Task: estimate the GGA-PBEsol result for the (110) surface of La2NSeF (C2/m) (7.6 Å thick) (remark: doubtful: the cells may differ in a second way, such as a distortion that only some of them made, so their differences needn't come from the stated change).
Answer: VBM depth below vacuum 3.50 eV

Task: estimate the GGA-PBEsol result for the (010) surface of Li2BrI (Cm) (8.6 Å thick).
Answer: VBM depth below vacuum 6.68 eV

Task: estimate the DFT-LDA result for the (100) surface of SrGaAlSe4 (P4/nbm) (11.5 Å thick).
Answer: VBM depth below vacuum 6.19 eV

Task: estimate the DFT-LDA result for the (001) surface of BaCuAs (P213) (13.2 Å film).
Answer: VBM depth below vacuum 3.18 eV

Q: What does r²SCAN+U give for the (001) surface of Sr2TaMoO6 (I4/m) (terminated by Sr2O2 over TaMoO4, from the bulk band edges)?
A: The VBM depth below vacuum is 2.54 eV.

Task: estimate the HSE result for the (311) surface of MgAgAs-type ErPtSb (terminated by Er over Sb, from the bulk band edges) (remark: 4f levels left out).
Answer: VBM depth below vacuum 2.98 eV

Q: What does HSE give for the (001) surface of LiSr2ReN4 (P21/m) (ending in Sr over N, from the bulk band edges)?
A: The VBM depth below vacuum is 3.59 eV.

Task: estimate the HSE result for the (10-1) surface of CaNiH3BP2O10 (C2/c) (ending in O (out of 3 O) over PO, H, 2 O (out of 3 O) and O, from the bulk band edges).
Answer: VBM depth below vacuum 10.36 eV

Task: estimate the r²SCAN+rVV10 result for the (100) surface of zinc-blende HgS.
Answer: VBM depth below vacuum 5.77 eV
When HgS (phase not stated) is measured, the surface ionisation energy is 5.9 eV (photoelectric threshold).

Task: estimate the HSE result for the (101) surface of SrSc2S4 (Pnma) (ending in S over ScS, S and S, from the bulk band edges).
Answer: VBM depth below vacuum 6.82 eV

Q: What does r²SCAN give for the (11-1) surface of Ba2LaNbO6 (C2/m) (terminated by O over LaNbO2, from the bulk band edges)?
A: The VBM depth below vacuum is 5.26 eV.

Task: estimate the r²SCAN result for the (010) surface of wurtzite-derived Zn3WN4.
Answer: VBM depth below vacuum 5.57 eV

Q: What does r²SCAN give for a film with its surfaces parallel to the (10-10) planes of MgCd2S3 (~10 Å slab cut parallel to the {211} planes of the cubic parent structure)?
A: The VBM depth below vacuum is 5.23 eV.

Q: What does HSE give for the (100) surface of Zn3BeTe4 (P-43m) (terminated by half a layer of Zn over 2 Te, from the bulk band edges)?
A: The VBM depth below vacuum is 5.34 eV.

Q: What does r²SCAN give for the (010) surface of AgHgVO4 (C2/c)?
A: The VBM depth below vacuum is 5.95 eV.

Q: What does r²SCAN give for the (110) surface of GaAl3P4 (P-43m) (terminated by Al2P2 over GaAlP2, from the bulk band edges)?
A: The VBM depth below vacuum is 5.82 eV.